Task: estimate the r2SCAN result for Si_Zn in melt-quenched amorphous InGaZnO4 (averaged over sites, EF = E_VBM, μ_Si from elemental Si and μ_Zn from hcp Zn) (remark: the same calculation in HSE06 failed its lab check; a learned potential made the glass; only 3 of 6 sites gave a value).
Answer: formation energy (charge 0) -2.09 eV